According to PET-OMat-S (machine-learned potential), Sr₂Zn₃NiSi₄N₂ (C222) has a conventional cell volume (Z = 2) of 400.8 Å³ and a volume per atom of 16.70 Å³.

At the TM level, CsScSTe (R3m) shows a cell volume (hexagonal axes, 12 atoms) of 359.0 Å³.

At the optB88-vdW level, 1T-HfS2 (P-3m1) shows a volume of the unit cell (3 atoms) of 66.88 Å³ and a volume per atom of 22.29 Å³.

According to DFT-PBEsol, PtNi3Al4 (Cmmm) has a unit cell volume (16 atoms) of 198.4 Å³.

According to DFT (r2SCAN), YIrIn₄ (Pmma) has a cell volume of 271.4 Å³ and a number of atoms in the cell of 12.

According to rev-vdW-DF2, A15 Nb₃Ir has a volume of the conventional unit cell (8 atoms) of 137.0 Å³.

At the hybrid DFT (HSE06) level, nitratine (NaNO3) (R-3c) shows a unit cell volume (hexagonal axes) of 379.8 Å³, a number of formula units Z of 6 and a volume per atom of 12.66 Å³.

At the PET-OMAD-S (machine-learned potential) level, Cu₅PdAu₆In₄ (Fmmm) shows a conventional cell volume of 1024 Å³, a number of atoms in the cell of 64 and a volume per atom of 16.00 Å³.

At the r²SCAN+U level, CsMn3O6 (C2/m) shows a unit cell volume of 310.2 Å³ and a number of formula units Z of 2.

At the DFT-PBEsol level, CaPt3B2 (P6/mmm) shows a unit cell volume of 82.59 Å³, a number of formula units Z of 1 and a volume per atom of 13.76 Å³.

At the MACE-MPA-0 (machine-learned potential) level, lanthanum disulfide (Pnma) shows a volume of the unit cell of 556.8 Å³ and a number of formula units Z of 8.

According to DFT (r2SCAN), Ti₆Co₇Al₁₆ (Fm3̄m) has a unit-cell volume (116 atoms) of 1596 Å³.

According to DFT (r2SCAN), CsKH₂O₂ (P1) has a volume of the unit cell of 101.0 Å³ and a number of atoms in the cell of 6.

According to SevenNet-0 (machine-learned potential), Sr₂ZrNbO₆ (P4/mmm) has a volume of the conventional unit cell (10 atoms) of 142.6 Å³.

According to DFT (r2SCAN), dilithium molybdate (I4̄) has a volume of the unit cell of 186.1 Å³, a number of formula units Z of 2 and a volume per atom of 13.29 Å³.

According to hybrid DFT (HSE06), Fe₅Ni (P4/mmm) (remark: not the ground state) has a conventional cell volume (6 atoms) of 74.18 Å³.

At the DFT (r2SCAN) level, Ta₅Sn₃ (I4/mcm) shows a conventional cell volume of 611.8 Å³ and a number of formula units Z of 4.

According to DFT-PBEsol, TiPtSi (F4̄3m) has a cell volume V of 199.2 Å³ and a number of formula units Z of 4.

At the r²SCAN+U level, LiFeF₃ (Cmc2₁) shows a unit cell volume (Z = 4) of 222.6 Å³.

According to PET-OMat-S (machine-learned potential), Ni (Fm-3m) has a unit cell volume (4 atoms) of 43.06 Å³.

At the SevenNet-l3i5 (machine-learned potential) level, Ni₃Fe₂Co₃ (Pm) shows a unit cell volume of 84.79 Å³ and a number of formula units Z of 1.

At the SevenNet-0 (machine-learned potential) level, Mg2GeO4 (Fd-3m) shows a cell volume of 582.0 Å³ and a number of atoms in the cell of 56.

According to DFT-PBE, MgGa₃ (Pm3̄m) has a unit cell volume of 75.04 Å³ and a number of formula units Z of 1.

According to DFT-PBEsol, LaMn2Si2 (I4/mmm) has a unit cell volume of 165.3 Å³ and a number of atoms in the cell of 10.

According to DFT (LDA), GeBiInS₄ (R3m) has a cell volume V (hexagonal axes, 21 atoms) of 451.0 Å³.

According to PET-MAD-S 1.6+D3(BJ) (machine-learned potential), carbon tetraiodide (I4̄2m) has a unit cell volume of 366.3 Å³ and a number of atoms in the cell of 10.

At the DFT (r2SCAN) level, HgZnSe₂ (Pmn2₁) shows a cell volume of 206.8 Å³ and a number of formula units Z of 2.

At the r²SCAN+rVV10 level, InGa₂AlO₆ (Cm) shows a cell volume of 219.0 Å³ and a number of formula units Z of 2.

According to DFT-PBE, CsAuO (I4/mmm) has a conventional cell volume (24 atoms) of 680.2 Å³.

At the DFT (LDA) level, B1 indium(III) nitride shows a unit cell volume of 97.18 Å³ and a number of atoms in the cell of 8.

At the rSCAN level, rock-salt SiC (Fm-3m) shows a cell volume V (Z = 4) of 65.35 Å³ and a volume per atom of 8.168 Å³.

According to DFT-PBEsol, Na₂LiSb (P6₃/mmc) has a cell volume V (8 atoms) of 203.7 Å³.